DFT results

Compound, Space group, Functional, Unit cell volume [Å³], Number of formula units Z
MoW3Si8, C2/m, PBEsol, 320.6, 2